{"formula": "Ca2Cu3Mn3Ti2Tc6O24", "sg": "P2", "xc": "r2SCAN+U", "net moment [μB per formula unit]": 8.0}
{"formula": "Cu₂Be₂GeO₅", "sg": "Cmc2₁", "xc": "r2SCAN", "net moment [μB per formula unit]": 0.00}
{"formula": "Rb₃BO₃", "sg": "P2₁/c", "xc": "r2SCAN", "net moment [μB per formula unit]": 0.00}
{"formula": "LiClO₄", "sg": "Cmcm", "xc": "r2SCAN+rVV10", "net moment [μB per formula unit]": 0.00}
{"formula": "Ta-Mo compound Ta₃Mo", "sg": "Immm", "xc": "r2SCAN", "net moment [μB per formula unit]": 0.00}
{"formula": "Zr-Fe-Au compound ZrFe₄Au", "sg": "F-43m", "xc": "HISS", "net moment [μB per formula unit]": 10.59}
{"formula": "rubidium lithium mercury telluride (RbLiHgTe₂)", "sg": "I-4m2", "xc": "r2SCAN+rVV10", "net moment [μB per formula unit]": 0.00}
{"formula": "SrLaAlTcO₆", "sg": "P2/m", "xc": "r2SCAN", "net moment [μB per formula unit]": 0.00}
{"formula": "hafnium bismuth telluride (Hf₄Bi₃Te)", "sg": "P-6m2", "xc": "r2SCAN", "net moment [μB per formula unit]": 0.00}
{"formula": "strontium calcium copper germanide (SrCaCuGe₃)", "sg": "Fmmm", "xc": "r2SCAN", "net moment [μB per formula unit]": 0.00}
{"formula": "Li5Ce5Si4N12", "sg": "P-4b2", "xc": "r2SCAN", "net moment [μB per formula unit]": 5.00}
{"formula": "Ba₂CuSeO₆", "sg": "Fm-3m", "xc": "r2SCAN", "remark": "another spin order may be lower", "net moment [μB per formula unit]": 1.0}